* TaV<sub>3</sub>Co<sub>4</sub>Ge<sub>4</sub> (tantalum vanadium cobalt germanide) (No. 2): MACE-MPA-0 (machine-learned potential) conventional cell volume (24 atoms) 318.5 Å³, volume per atom 13.27 Å³
* CaC<sub>2</sub>As<sub>2</sub> (No. 2): DFT-r2SCAN conventional cell volume 1274 Å³, number of atoms in the cell 70, volume per atom 18.20 Å³
* PtS2 (P-3m1): MACE-MPA-0+D3(BJ) (machine-learned potential) (remark: doubtful: it relaxed to a cell whose proportions differ from the given one's by over 8%) conventional cell volume (3 atoms) 54.80 Å³, volume per atom 18.27 Å³
* Rh<sub>3</sub>Cu<sub>5</sub> intermetallic (No. 65): DFT-PBEsol conventional cell volume 197.5 Å³, number of formula units Z 2
* silica (SiO<sub>2</sub>) (No. 5): DFT-PBE conventional cell volume (24 atoms) 419.5 Å³
* molybdenum disilicide (MoSi<sub>2</sub>) (No. 63): PET-OMat-S (machine-learned potential) conventional cell volume (12 atoms) 165.1 Å³, volume per atom 13.76 Å³
* AlBP<sub>2</sub> (No. 31): MACE-MPA-0 (machine-learned potential) conventional cell volume 126.0 Å³, number of atoms in the cell 8
* ordered Hf<sub>0.75</sub>Ti<sub>0.25</sub>O<sub>2</sub> (No. 121): DFT-PBEsol conventional cell volume (24 atoms) 258.0 Å³
* Ru<sub>2</sub>VO<sub>7</sub> (ruthenium vanadium oxide) (No. 14): r²SCAN+rVV10 conventional cell volume (Z = 4) 430.4 Å³
* Y<sub>2</sub>Zn<sub>2</sub>AsSbO<sub>2</sub> (No. 99): DFT-PBEsol conventional cell volume 142.4 Å³, number of formula units Z 1
* LiPtAl<sub>2</sub> intermetallic (No. 225): DFT-HSE06 conventional cell volume (Z = 4) 220.6 Å³
* Mo<sub>2</sub>WS<sub>9</sub> (molybdenum tungsten sulfide) (No. 164): DFT-r2SCAN conventional cell volume (12 atoms) 304.4 Å³
* BaSrF<sub>2</sub>Cl<sub>2</sub> (No. 74): DFT-PBE conventional cell volume 534.8 Å³, number of formula units Z 4
* Rb<sub>3</sub>K<sub>3</sub>Sn<sub>2</sub>O<sub>3</sub>I<sub>4</sub> (No. 164): r²SCAN+rVV10 conventional cell volume (Z = 1) 470.2 Å³
* MgZnSeTe (Pmm2): DFT-PBEsol conventional cell volume (4 atoms) 108.9 Å³
* SrGa<sub>2</sub>P<sub>2</sub> (strontium gallium phosphide) (No. 194): vdW-DF-C09 conventional cell volume (Z = 2) 223.1 Å³